First-principles data

* Sc2RuAl3 in P6_3/mmc, No. 194: r2SCAN enthalpy of formation -0.70 eV per atom
* Rb2YAuCl6 in Fm-3m, No. 225: PBEsol (remark: doubtful: it includes the strain energy of another functional's geometry) enthalpy of formation -1.71 eV per atom
* Mg3LuSc2 in P-3m1, No. 164: LAK (remark: doubtful: it includes the strain energy of another functional's geometry) enthalpy of formation -0.06 eV per atom
* BaSrTi2O6 in Fm-3m, No. 225: r2SCAN enthalpy of formation -3.42 eV per atom
* NaAu in Pm-3m, No. 221: r2SCAN enthalpy of formation -0.27 eV per atom
* CsCu2AsO4 in I4/mcm, No. 140: r2SCAN enthalpy of formation -1.20 eV per atom
* Be3As2 in I4_1/acd, No. 142: r2SCAN+rVV10 enthalpy of formation -0.17 eV per atom
* spinel MgGa2O4: HSE06 enthalpy of formation -2.23 eV per atom
* CeOsSi in I4_1md, No. 109: PBE enthalpy of formation -0.51 eV per atom
* CdHgSSe in P3m1, No. 156: PBEsol enthalpy of formation -0.37 eV per atom
* Ca2Mn2AuP3 in P3m1, No. 156: r2SCAN+rVV10 enthalpy of formation -0.97 eV per atom
* Ru2TaSn in Fm-3m, No. 225: PBE enthalpy of formation -0.23 eV per atom
* Nb2CCl2 MXene in P-3m1, No. 164: r2SCAN+rVV10 enthalpy of formation -1.25 eV per atom
* ordered Cd0.2Zn0.8O in Cm, No. 8: PBE+D4 (remark: doubtful: it includes the strain energy of another functional's geometry) enthalpy of formation -1.40 eV per atom
* Ti4Ag7Ga5 in P4/mmm: r2SCAN+rVV10 enthalpy of formation -0.27 eV per atom
* A15 Zr3Au in Pm-3n, No. 223: LDA enthalpy of formation -0.42 eV per atom
* Nb5B3C in Cmcm, No. 63: r2SCAN enthalpy of formation -0.69 eV per atom
* LaAcCl6 in P-1: r2SCAN+rVV10 enthalpy of formation -2.91 eV per atom
* Li3Cr2VO6 in C2/m, No. 12: r2SCAN+U enthalpy of formation -2.43 eV per atom
* Hf3HgN in Pm-3m, No. 221: r2SCAN enthalpy of formation -0.80 eV per atom
* Ca2BeAs2 in Ibam, No. 72: r2SCAN+rVV10 enthalpy of formation -1.14 eV per atom
* NaLi2Sb in Fm-3m, No. 225: SevenNet-l3i5 (machine-learned potential) enthalpy of formation -0.58 eV per atom
* SrGdAu2Sb2 in P6_3/mmc, No. 194: r2SCAN+rVV10 enthalpy of formation -1.00 eV per atom
* TiVAs2 in P-3m1, No. 164: r2SCAN enthalpy of formation -0.85 eV per atom
* Ta3ReS6 in Pm, No. 6: r2SCAN enthalpy of formation -0.99 eV per atom
* SrCa3Pt in Pm-3m, No. 221: r2SCAN enthalpy of formation -0.48 eV per atom
* Bi3O3(OH)F2 in P1, No. 1, no spin: r2SCAN enthalpy of formation -1.59 eV per atom
* Ba3In2As4 in C2/c: r2SCAN+rVV10 enthalpy of formation -1.08 eV per atom
* MgSnN2 in I-42d, No. 122: HSE06 enthalpy of formation -0.34 eV per atom
* LuRu2CP in Cmcm, No. 63: r2SCAN enthalpy of formation -0.74 eV per atom
* MgSb2As2 in P2_1/c, No. 14: r2SCAN enthalpy of formation -0.24 eV per atom
* LuNaH2F2 in R3m, No. 160: PBE+D3(BJ) enthalpy of formation -2.03 eV per atom